DFT results

NiTeS in Pmn21, orthorhombic was studied in r²SCAN shifted to the HSE06 gap, where its calculated absorption onset energy minus bandgap equals 0.06 eV, its direct absorption edge (α = 10 μm⁻¹) equals 0.92 eV, its direct optical absorption coefficient α at λ = 589 nm equals 66 per μm and its ideal solar cell efficiency for a 0.5 μm thick absorber with direct absorption only equals 23.8 %.